Calculated properties

- Eu3Lu2Sb3O14 [R-3m]: DFT-HSE06 computed band gap 0.0 eV
- NaLiZnTe2 [P2/m]: G0W0 with spin-orbit coupling computed band gap 2.6 eV
- Li2CuSb [F-43m]: DFT-HSE06 computed band gap 0.9 eV
- Y2O2IBr [P4mm]: r²SCAN+rVV10 computed band gap 4.0 eV
- SrPbCu2O2S2 [P3m1]: HSEsol+SOC computed band gap 0.0 eV
- Li3MgBiTe [R3m]: DFT-HSE06 computed band gap 1.7 eV
- Cs2CeAcSe4 [P2/m]: DFT-HSE06 computed band gap 3.0 eV
- Bi6S2Te7 [C2/m], -1.5% biaxial strain in the (100) plane: r²SCAN+D3(BJ) computed band gap 0.6 eV